Calculated properties

Formula, Space group, Theory, Conventional cell volume (5 atoms) [Å³]
strontium copper antimonide (SrCu₂Sb₂), P3̄m1, PBE, 126.0